According to r2SCAN+SOC, p-type transport in sodium bifluoride (NaHF2) (R-3m, rhombohedral) (remark: The holes are so heavy that they may hop rather than move in bands, which the calculation assumes) has a thermopower S with 1e+18 carriers/cm³ at 600 K of 922 μV/K, a thermopower S with 1e+19 carriers/cm³ at 600 K of 724 μV/K, a thermopower S with 1e+20 carriers/cm³ at 600 K of 525 μV/K and a thermopower S with 1e+21 carriers/cm³ at 600 K of 328 μV/K. According to r2SCAN+SOC, electrons in ErPdP (Pnma) (remark: The undoped crystal's own electrons and holes change the coefficient by 10 μV/K or more up to 10²⁰ per cm³ at 300 K, up to 10²⁰ at 600 K and up to 10²⁰ at 900 K, and the second set's often at heavier doping and lower temperature too. Those values hang on the overlap, and on giving electrons and holes the same relaxation time. r2SCAN can close a real gap. In the DFT code and without spin-orbit coupling, HSE06 gives these bands no gap) has a thermopower S with 1e+18 carriers/cm³ at 600 K of -28 μV/K, a thermopower S with 1e+19 carriers/cm³ at 600 K of -40 μV/K, a thermopower S with 1e+20 carriers/cm³ at 600 K of -118 μV/K and a thermopower S with 1e+21 carriers/cm³ at 600 K of -80 μV/K. At the r2SCAN+SOC level, p-type transport in GaC4N2H4Cl3 (C2/c, monoclinic) shows a thermopower S with 1e+18 carriers/cm³ at 600 K of 783 μV/K, a thermopower S with 1e+19 carriers/cm³ at 600 K of 584 μV/K, a thermopower S with 1e+20 carriers/cm³ at 600 K of 386 μV/K and a thermopower S with 1e+21 carriers/cm³ at 600 K of 188 μV/K. At the HSE06+SOC level, n-type carriers in tungsten digermanide (WGe2) (I4/mmm, tetragonal) shows a thermopower S with 1e+18 carriers/cm³ at 600 K of -13 μV/K, a thermopower S with 1e+19 carriers/cm³ at 600 K of -13 μV/K, a thermopower S with 1e+20 carriers/cm³ at 600 K of -16 μV/K and a thermopower S with 1e+21 carriers/cm³ at 600 K of -34 μV/K. At the r2SCAN+SOC level, p-type transport in BaF4 (P2_1/m, monoclinic) shows a thermopower S with 1e+18 carriers/cm³ at 600 K of 832 μV/K, a thermopower S with 1e+19 carriers/cm³ at 600 K of 634 μV/K, a thermopower S with 1e+20 carriers/cm³ at 600 K of 435 μV/K and a thermopower S with 1e+21 carriers/cm³ at 600 K of 237 μV/K. According to HSE06+SOC, n-type carriers in ZnInAsTe (R3m, rhombohedral) has a thermopower S with 1e+18 carriers/cm³ at 600 K of -248 μV/K and a thermopower S with 1e+19 carriers/cm³ at 600 K of -98 μV/K. At the HSE06+SOC level, n-type carriers in monocalcium aluminate-II shows a thermopower S with 1e+18 carriers/cm³ at 600 K of -473 μV/K, a thermopower S with 1e+19 carriers/cm³ at 600 K of -279 μV/K and a thermopower S with 1e+20 carriers/cm³ at 600 K of -110 μV/K. According to HSE06+SOC, n-type carriers in MgHfN2 (Pnma, orthorhombic) has a thermopower S with 1e+18 carriers/cm³ at 600 K of -570 μV/K, a thermopower S with 1e+19 carriers/cm³ at 600 K of -373 μV/K, a thermopower S with 1e+20 carriers/cm³ at 600 K of -184 μV/K and a thermopower S with 1e+21 carriers/cm³ at 600 K of -57 μV/K. According to r2SCAN+SOC, n-type carriers in Mg2Ir5B2As (P4/mbm, tetragonal) (remark: The undoped crystal's own electrons and holes change the coefficient by 10 μV/K or more up to 10²¹ per cm³ at 300 K, up to 10²¹ at 600 K and up to 10²¹ at 900 K, and the second set's often at heavier doping and lower temperature too. Those values hang on the overlap, and on giving electrons and holes the same relaxation time. r2SCAN can close a real gap) has a thermopower S with 1e+18 carriers/cm³ at 600 K of -5 μV/K, a thermopower S with 1e+19 carriers/cm³ at 600 K of -5 μV/K, a thermopower S with 1e+20 carriers/cm³ at 600 K of -5 μV/K and a thermopower S with 1e+21 carriers/cm³ at 600 K of -4 μV/K. At the r2SCAN+SOC level, p-type transport in yttrium oxycyanamide (Y2O2(CN2)) (P6_3/mmc, hexagonal) shows a thermopower S with 1e+18 carriers/cm³ at 600 K of 799 μV/K, a thermopower S with 1e+19 carriers/cm³ at 600 K of 600 μV/K, a thermopower S with 1e+20 carriers/cm³ at 600 K of 402 μV/K and a thermopower S with 1e+21 carriers/cm³ at 600 K of 206 μV/K. At the HSE06+SOC level, n-type carriers in AgC5O3NH4S (C2, monoclinic) shows a thermopower S with 1e+18 carriers/cm³ at 600 K of -775 μV/K, a thermopower S with 1e+19 carriers/cm³ at 600 K of -577 μV/K, a thermopower S with 1e+20 carriers/cm³ at 600 K of -378 μV/K and a thermopower S with 1e+21 carriers/cm³ at 600 K of -179 μV/K. At the r2SCAN+SOC level, n-type carriers in MgCdTe2 (I-42d, tetragonal) shows a thermopower S with 1e+18 carriers/cm³ at 600 K of -353 μV/K, a thermopower S with 1e+19 carriers/cm³ at 600 K of -170 μV/K and a thermopower S with 1e+20 carriers/cm³ at 600 K of -54 μV/K.